At the DFT-r2SCAN level, Na10Ba2O7 [Cm] shows a formation energy from the elements of -1.6 eV per atom.

According to DFT-r2SCAN, SrRuSn4 [I4/mcm] has a formation energy from the elements of -0.3 eV per atom.

In the lab, PbO (phase not stated) shows a formation enthalpy of -217.32 kJ/mol (298.15 K). At the DFT-HSE06 level, lead monoxide [R3m] shows a formation energy from the elements of -0.8 eV per atom.

According to SevenNet-0 (machine-learned potential), HfVGe2 [P4/mmm] (remark: not the ground state) has a formation energy from the elements of -0.2 eV per atom.

At the DFT-r2SCAN level, Zr5Cr5P5H3 [Pmmn] shows a formation energy from the elements of -0.8 eV per atom.

According to PBE+D3(BJ), Ga2AlNAs2 [Imm2] (remark: doubtful: it includes the strain energy of another functional's geometry) has a formation energy from the elements of -0.3 eV per atom.

According to DFT-r2SCAN, SrNiSnH2 [P63/mmc] has a formation energy from the elements of -0.4 eV per atom.

According to DFT-PBE, Cs2Na2SnSe4 [Ibam] has a formation energy from the elements of -1.0 eV per atom.

At the r2SCAN+rVV10 level, cesium tetrabromomercurate(II) [Pnma] shows a formation energy from the elements of -1.4 eV per atom.

According to DFT-PBE, La2TmMg [P4/mmm] has a formation energy from the elements of 0.0 eV per atom.

At the DFT-r2SCAN level, Rb3YF6 [R3] shows a formation energy from the elements of -3.6 eV per atom.

According to r2SCAN+rVV10, Ti6Fe2Zn [I4/mmm] has a formation energy from the elements of -0.1 eV per atom.